Computed values

compound  space group  case  theory  remark  result
Ca<sub>4</sub>MnN<sub>4</sub>  P-1, #2  -  r2SCAN shifted to the HSE06 gap  -  calculated onset above band gap 0.06 eV; onset of direct absorption at 10 per μm 2.06 eV; direct absorption at 589 nm 16 per μm; efficiency of an ideal solar cell 0.5 μm thick by direct absorption 31.7 %
gray As  R-3m  electrons  HSE06+SOC  -  highest power factor over relaxation time (300 K) 6.2 ×10¹⁰ W/(m K² s); highest power factor over relaxation time (600 K) 27 ×10¹⁰ W/(m K² s); highest power factor over relaxation time (900 K) 54 ×10¹⁰ W/(m K² s)
SiSe<sub>2</sub> (silicon diselenide)  I-42d, #122  substitutional phosphorus on the silicon site  r2SCAN+rVV10 with HSE06 band edges  further charges may be stable  zero phonon line (hole capture at charge 0) 1.71 eV; relaxation energy (hole capture at charge 0) 0.74 eV; mean phonon energy (hole capture at charge 0) 22 meV; lower bound on the Huang Rhys factor (hole capture at charge 0) 33.4; classical barrier to nonradiative capture (hole capture at charge 0) 0.32 eV; emission peak if radiative (hole capture at charge 0) 0.97 eV
C<sub>16</sub>H<sub>48</sub>Si<sub>8</sub>  P-1, #2  -  r2SCAN+rVV10  -  electron density of states mass 9.9 m_e; effective density of conduction states at 300 K 7.8e+20 per cm³; distance to the next conduction band 0.22 eV; hole mass 13 m_e; hole density of states mass 8.0 m_e; effective density of valence states at 300 K 5.6e+20 per cm³